With HSE06, we obtain for SnS2 in Fd-3m a theoretical electronic band gap of 2.1 eV. In the lab, SnS2 (P-3m1) shows a band gap of 2.2 eV (298 K, direct).
Calculations on Ru₂Pr₃O₈ in P4/mmm with HSE06 (remark: 4f levels left out) yield a theoretical electronic band gap of 1.0 eV.
Calculations on PdPoBr₂ in P2₁/m with r2SCAN+rVV10 yield a theoretical direct gap Eg^dir of 1.11 eV and a theoretical electronic band gap Eg with SOC included of 0.55 eV.
Calculations on HfBaSb₂O₈ in C2/m with PBEsol yield a lowest ω_opt(Γ) (< 0 if imaginary) of -39.89 cm-1, an average high-frequency dielectric constant of 3.653 and an orientationally averaged refractive index in the long-wavelength limit of 1.911.